- tetragonal Ti₂CrIr (P4/mmm): r2SCAN density of states at the Fermi energy 0.49 per eV per atom
- orthorhombic La₃Zn₄Al₄ (Immm): r2SCAN density of states at the Fermi energy 0.58 per eV per atom
- monoclinic Sc₂Rh₃Al₉ (C2/c): r2SCAN density of states at the Fermi energy 0.34 per eV per atom
- monoclinic TaNbWMo₃ (P2₁/m): r2SCAN density of states at the Fermi energy 0.47 per eV per atom
- monoclinic Tb₂Fe₁₂P₇ (Pm): r2SCAN density of states at the Fermi energy 0.47 per eV per atom
- tetragonal YNiCuGa₂ (I4̄m2): r2SCAN density of states at the Fermi energy 0.60 per eV per atom
- NbNi4Rh (F-43m): r2SCAN density of states at the Fermi energy 0.61 per eV per atom
- tetragonal Mo₂Pd₃ (I4/mmm): r2SCAN density of states at the Fermi energy 0.95 per eV per atom